Computed values

crystal; space group; functional; result
Ta2WRu; Fm-3m; r2SCAN; "rigidity modulus 130 GPa; elastic modulus 335 GPa; Poisson's ratio ν 0.29; crystallographic density D_x 16.6 g cm⁻³; incompressibility K 268 GPa; universal anisotropy index A^U 0.28"
Sn2ZrS3Te3; No. 156; HSE06; calculated VBM–CBM gap 0.00 eV